DFT results

compound  symmetry  system  method  remark  result
SrCa3N2F2  P-4m2  (1 0 0) surface plane  DD-RSH-CAM, as a correction to r2SCAN  from the mean of two faces 0.5 eV apart; about 0.6 eV less on a face of like energy  surface electron affinity χ calculated with DD-RSH-CAM 0.21 eV; surface DD-RSH-CAM ionization energy (IE) of the lowest-energy facet 3.07 eV
Ca2Ag2Al  C2/m  -  r²SCAN  -  formation energy from the elements -0.30 eV atom⁻¹
TiCo3Al2  P4/mmm  -  PBEsol+SOC  -  total magnetic moment per atom 0.07 μB per atom
Mg3ZnAl2P2N8  P1  -  AM05  -  calculated Eg 3.22 eV
ZrBi2  Pnnm  -  r2SCAN+rVV10  -  transport spin polarisation Pt (negative for minority spin) 0.00 %; Fermi velocity (RMS average) 3.44 10⁵ m/s; minimum plasma energy ħω_p over all directions 1.22 eV; electron mean free path–resistivity product λρ_0 79.9 10⁻¹⁶ Ω m²; ρλ figure of merit along the optimum axis 60.6 10⁻¹⁶ Ω m²; highest ρλ among the transport axes 130.9 10⁻¹⁶ Ω m²
Pt3PdNi4  Pmm2  -  r²SCAN  doubtful  mean atomic volume 13.1 A^3/atom
Sc2IrPt3Ge4  P-4m2  -  r²SCAN  -  calculated Eg 0.00 eV
MgRhAuIn  P4mm  -  r²SCAN  -  C11 148 GPa; C12 104 GPa; C13 113 GPa; C33 124 GPa; C44 57.3 GPa; C66 67.0 GPa
Y6Au2N  P21/c  -  r²SCAN  -  resistivity × MFP, worst axis 45.3 ×10⁻¹⁶ Ω m²
SrMg2Sb2  P-3m1  (01-11) surface  r²SCAN  -  surface ionisation energy 4.01 eV
SrY2Se3  P-3m1  -  r²SCAN  -  ħΩ_p 3.1 eV; r.m.s. band velocity at the Fermi level 0.51 ×10⁶ m/s; Fermi-level density of states g(EF) summed over spin 0.36 per eV per atom; electron-phonon coupling strength 0.48; electron–phonon transport coupling constant λtr 0.62; phonon energy ħω where cumulative λtr(ω) reaches λtr/2 11 meV
WCo2B4  Immm  -  r²SCAN  -  C44 189 GPa; C55 206 GPa; C66 193 GPa